DFT results

* alpha-RuI3 in R-3: r2SCAN+rVV10 net magnetic moment 1.0 μB/formula unit
* Zr5Al3N in P6_3/mcm: DFT-LDA total magnetic moment 0.00 μB/formula unit
* zircon-type YbVO4: DFT (PBEsol) net moment 1.00 μB per formula unit
* LiP in P2_1/c: r2SCAN meta-GGA magnetic moment per formula unit 0.00 μB
* Na3LiMn2O6 in C2/m: r2SCAN+U magnetic moment 6.0 μB/formula unit
* GaNbWS5 in Pm: r2SCAN+rVV10 net magnetic moment per formula unit 0.00 μB
* Co5IrNi3 in P31m: r2SCAN+rVV10 (remark: another spin order may be lower) total magnetic moment 12.09 μB/formula unit
* NaGaAlSnAs3 in R3m: r2SCAN meta-GGA magnetic moment 0.00 μB/formula unit
* NaLuTi2O6 in Pmn2_1: r2SCAN meta-GGA net magnetic moment 0.00 μB/formula unit
* CuCoSe2S2 in P2_1/c: r2SCAN meta-GGA (remark: the magnetic order is undecided) net moment 0.32 μB/formula unit
* Zr2Co21B6 in Fm-3m: r2SCAN meta-GGA net magnetic moment 27.46 μB/formula unit
* CrPtPdNi in P2/m: LAK (remark: another spin order may be lower) net moment per formula unit 0.89 μB
* TiCo5 in P-62m: mBEEF (remark: doubtful; another spin order may be lower) total magnetic moment 6.27 μB per formula unit
* Sc4InGe3O4 in P-4m2: r2SCAN meta-GGA magnetic moment 0.00 μB/formula unit
* GdAs in Fm-3m: rVV10 net magnetic moment per formula unit 7.0 μB
* Hf3P2S3 in C2/m: r2SCAN+rVV10 net magnetic moment per formula unit 0.00 μB
* Mg2PdPt in P4/mmm: r2SCAN meta-GGA magnetic moment 0.00 μB/formula unit
* ScCrTe6 in R-3: r2SCAN meta-GGA total spin moment 0.00 μB/formula unit
* MnAu8Ga2 in P-1: r2SCAN meta-GGA net magnetic moment 4.6 μB/formula unit
* eakerite (Ca2Al2SnSi6O18(OH)2·2H2O): r2SCAN meta-GGA magnetic moment per formula unit 0.00 μB
* CoO2 in I4/m: r2SCAN meta-GGA total spin moment per formula unit 0.00 μB
* K2MoF6 in P-3m1: HSE12s net magnetic moment 2.00 μB per formula unit
* Y3Fe2Au in P4/mmm: HSEsol (remark: another spin order may be lower) total spin moment 6.35 μB per formula unit
* GdCo in P6_3/mmc: r2SCAN meta-GGA magnetic moment 6.6 μB/formula unit
* CdMnO3 in Pnma: r2SCAN+U (remark: the magnetic order is undecided) total magnetic moment 3.0 μB per formula unit
* MnPbO3 in R-3: DFT (PBEsol) total magnetic moment per formula unit 0.00 μB
* LiMgMn3Si8B48 in Pm: r2SCAN meta-GGA net magnetic moment per formula unit 14.00 μB
* FeCr2Te4 in C2/m: r2SCAN+rVV10 total spin moment per formula unit 9.62 μB
* Y2Ru in I4/mcm: r2SCAN meta-GGA total magnetic moment per formula unit 0.00 μB
* MnFe3 in Fm-3m: HSE06 hybrid DFT total magnetic moment per formula unit 11.79 μB
* L10 CoPt in P4/mmm: DFT (PBEsol) net moment 2.21 μB per formula unit
* MnMoF5 in C2/c: r2SCAN+U (remark: the magnetic order is undecided) magnetic moment per formula unit 2.00 μB